Computed values

[r²SCAN] RhAsP [No. 4]: shear modulus = 104 GPa, Young's modulus of elasticity = 257 GPa, Poisson ratio (ν) = 0.24, crystallographic density D_x = 7.11 g/cm3, B = 161 GPa, universal anisotropy index (5G_V/G_R + K_V/K_R − 6) = 0.56
[r²SCAN] FeCoB [P4/mbm], (101) surface: WF = 4.34 eV
[r²SCAN] Sc2Pd2Au [P4/mbm]: D(E_F) with spin-orbit interaction = 0.65 per eV per atom
[r2SCAN+rVV10] C15H14N2O [No. 2]: zz component of the O electric-field-gradient tensor in its principal axis system = -12.2 ×10²¹ V/m², EFG asymmetry parameter η at the O site = 0.79, magnitude of the O quadrupole coupling constant = 7.55 MHz, highest-frequency O NQR line = 2.07 MHz
[r²SCAN] melilite-type Ba2MgSi2O7, neutral vacancy on the magnesium sublattice, Mg-rich: Δμ_tot = 0.0 μ_B
[r²SCAN] barium silver gallium germanide (BaAgGaGe2) [No. 119]: formation energy per atom = -0.39 eV atom⁻¹
[r2SCAN with HSE06 band edges] Pr2MoB2O9 [No. 2], silicon-for-boron substitution, site 2i at 0.24 0.75 0.84, in the growth that favours it most: formation energy with the Fermi level at midgap = 0.49 eV
[r2SCAN + SOC] Li2Sn(OH)6·2H2O [No. 14], mobile electrons: maximum power factor divided by relaxation time at 300 K = 2.9 ×10¹⁰ W/(m K² s), maximum power factor divided by relaxation time at 600 K = 8.3 ×10¹⁰ W/(m K² s), maximum power factor divided by relaxation time at 900 K = 15 ×10¹⁰ W/(m K² s)